Simulation summary

Compound & Space group & Theory & Result \\
\hline
Ti₂CoPt & P2/m & DFT-r2SCAN & second-order elastic constant C11 287 GPa; second-order elastic constant C12 129 GPa; second-order elastic constant C13 147 GPa; second-order elastic constant C22 235 GPa; second-order elastic constant C23 107 GPa; second-order elastic constant C33 259 GPa \\
Nb₂Te₂Se & C2/m & DFT-r2SCAN & second-order elastic constant C44 59.1 GPa; second-order elastic constant C55 34.1 GPa; second-order elastic constant C66 46.6 GPa; second-order elastic constant C15 -21.3 GPa; second-order elastic constant C25 -16.3 GPa; second-order elastic constant C35 -27.7 GPa \\
ordered Ga₀.₅Al₀.₅ & P1̄ & DFT-r2SCAN & second-order elastic constant C11 89.9 GPa; second-order elastic constant C12 67.8 GPa; second-order elastic constant C13 63.7 GPa; second-order elastic constant C22 96.5 GPa; second-order elastic constant C23 57.7 GPa; second-order elastic constant C33 96.9 GPa \\
CaH₂P₄O₁₂ & P2₁/c & DFT-r2SCAN & second-order elastic constant C11 37.5 GPa; second-order elastic constant C12 22.2 GPa; second-order elastic constant C13 23.7 GPa; second-order elastic constant C22 74.6 GPa; second-order elastic constant C23 29.3 GPa; second-order elastic constant C33 103 GPa \\
Gd₇CoI₁₂ & P1 & r2SCAN+rVV10 & second-order elastic constant C24 0.8 GPa; second-order elastic constant C25 0.2 GPa; second-order elastic constant C26 0.0 GPa; second-order elastic constant C34 -2.5 GPa; second-order elastic constant C35 -0.4 GPa; second-order elastic constant C36 1.3 GPa \\
zeta-Fe2N-type tungsten hemicarbide & - & DFT-r2SCAN & second-order elastic constant C44 168 GPa; second-order elastic constant C55 202 GPa; second-order elastic constant C66 214 GPa \\
ordered Sr₀.₅Ca₀.₅F₂ & R3̄m & DFT-r2SCAN & second-order elastic constant C11 126 GPa; second-order elastic constant C12 56.8 GPa; second-order elastic constant C13 59.0 GPa; second-order elastic constant C33 128 GPa; second-order elastic constant C44 44.3 GPa; second-order elastic constant C14 7.1 GPa \\
Ca₂HfRh₄As₃ & P4̄m2 & DFT-r2SCAN & second-order elastic constant C11 183 GPa; second-order elastic constant C12 101 GPa; second-order elastic constant C13 102 GPa; second-order elastic constant C33 219 GPa; second-order elastic constant C44 44.0 GPa; second-order elastic constant C66 77.4 GPa \\
ordered Mg₀.₅Zn₀.₅O & Pna2₁ & DFT-r2SCAN & second-order elastic constant C44 47.0 GPa; second-order elastic constant C55 46.5 GPa; second-order elastic constant C66 44.8 GPa \\
Na4MoO2N2 & P-1 & DFT-r2SCAN & second-order elastic constant C44 25.1 GPa; second-order elastic constant C55 24.9 GPa; second-order elastic constant C66 29.1 GPa; second-order elastic constant C14 0.3 GPa; second-order elastic constant C15 7.4 GPa; second-order elastic constant C16 -2.1 GPa \\
SrInGa & C2/m & DFT-r2SCAN & second-order elastic constant C46 1.3 GPa \\
YTaCo₄B₄ & P4/mmm & DFT-r2SCAN & second-order elastic constant C11 405 GPa; second-order elastic constant C12 133 GPa; second-order elastic constant C13 119 GPa; second-order elastic constant C33 295 GPa; second-order elastic constant C44 156 GPa; second-order elastic constant C66 197 GPa \\
HfZrTiAl & I4̄m2 & DFT-r2SCAN & second-order elastic constant C11 147 GPa; second-order elastic constant C12 107 GPa; second-order elastic constant C13 61.4 GPa; second-order elastic constant C33 128 GPa; second-order elastic constant C44 67.4 GPa; second-order elastic constant C66 102 GPa \\
Ag2GeTe3 & Cmc21 & r2SCAN+rVV10 and r2SCAN & second-order elastic constant C44 10.0 GPa; second-order elastic constant C55 12.0 GPa; second-order elastic constant C66 12.7 GPa \\
La₂SnTe₅ & Pbam & r2SCAN+rVV10 & second-order elastic constant C44 37.2 GPa; second-order elastic constant C55 14.6 GPa; second-order elastic constant C66 15.8 GPa \\
Ca₅Ni₄ & C2/m & DFT-r2SCAN & second-order elastic constant C46 3.0 GPa \\
Pd₃Bi₄ & C2/m & DFT-r2SCAN & second-order elastic constant C44 31.4 GPa; second-order elastic constant C55 16.5 GPa; second-order elastic constant C66 23.6 GPa; second-order elastic constant C15 -5.3 GPa; second-order elastic constant C25 -3.8 GPa; second-order elastic constant C35 4.7 GPa \\
MnPd₂F₈ & C2/c & r2SCAN+U & second-order elastic constant C11 92.6 GPa; second-order elastic constant C12 20.4 GPa; second-order elastic constant C13 43.6 GPa; second-order elastic constant C22 19.0 GPa; second-order elastic constant C23 10.8 GPa; second-order elastic constant C33 114 GPa \\
Ca₂AlF₇ & Pnma & DFT-r2SCAN & second-order elastic constant C44 32.9 GPa; second-order elastic constant C55 2.0 GPa; second-order elastic constant C66 15.3 GPa \\
cascandite (CaScSi₃O₈(OH)) & - & DFT-r2SCAN & second-order elastic constant C45 -0.5 GPa; second-order elastic constant C46 -6.6 GPa; second-order elastic constant C56 3.1 GPa \\
Mg₈In₂Sb & C2/m & DFT-r2SCAN & second-order elastic constant C46 -1.3 GPa \\
In₅Ga₇ & P1 & DFT-r2SCAN & second-order elastic constant C24 -1.2 GPa; second-order elastic constant C25 1.9 GPa; second-order elastic constant C26 -10.5 GPa; second-order elastic constant C35 -2.2 GPa \\
Mn₂PtCu & I4̄m2 & DFT-r2SCAN & second-order elastic constant C11 205 GPa; second-order elastic constant C12 134 GPa; second-order elastic constant C13 109 GPa; second-order elastic constant C33 199 GPa; second-order elastic constant C44 96.3 GPa; second-order elastic constant C66 107 GPa \\
monoclinic sodium manganese(III) oxide & - & r2SCAN+U & second-order elastic constant C46 19.1 GPa \\